First-principles data

zinc molybdenum oxide (ZnMo2O7) (P21, #4) was studied in r²SCAN, where its largest component of the Pockels tensor equals 4.39 pm/V, its maximum electro-optic figure of merit n³r equals 27.3 pm/V and its highest n³r normalized by the relative permittivity in the field direction equals 3.08 pm/V.

As measured, MnNi3 (Pm-3m) has an ordered moment of 3.15 μB (for Mn, atomically ordered alloy, approximate value). intermetallic MnNi3 (Pmmm, #47) was studied in r²SCAN, where its magnetic moment at the Mn site equals 3.56 μ_B.

silver rhodium fluoride (Ag2RhF6) (P21/c, #14) was studied in r²SCAN, where its N_4d(EF) of Ag in states/(eV·Ag atom) equals 0.59, its N_4d(EF) of Rh in states/(eV·Rh atom) equals 1.66 and its N_2p(EF) of F in states/(eV·F atom) equals 0.19.

CoLi4O6Sb (C2, #5) was studied in r²SCAN+U+rVV10, where its computed energy band gap equals 3.27 eV.

Pm-3m TmMg(100) on P4/nmm Ba2OTe(001) was studied in r²SCAN+rVV10, where its minimum interfacial distance equals 3.26 Å and its interface dipole potential equals 1.26 eV.

Within r²SCAN+rVV10, ZnIn2Te2Se2 (P1) is found to have a C24 of -6.8 GPa, a C25 of 0.0 GPa, a C26 of -0.2 GPa, a C34 of -6.8 GPa, a C35 of -0.2 GPa and a C36 of 0.0 GPa.

Hf2ZrAgN (P4/mmm) was studied in PET-OMat-S (machine-learned potential), where its stiffness matrix element C44 equals 65.65 GPa, its Voigt-Reuss-Hill Poisson ratio ν_VRH equals 0.289, its speed of sound (longitudinal, polycrystalline) equals 4.878 km s⁻¹, its transverse sound velocity vt of the polycrystalline aggregate equals 2.658 km s⁻¹ and its ΘD (elastic) equals 340.2 K.

Within HSE06, lead molybdenum fluoride (PbMoF6) (I4/m, #87) is found to have a max. atomic spin moment ms of 1.283 μ_B.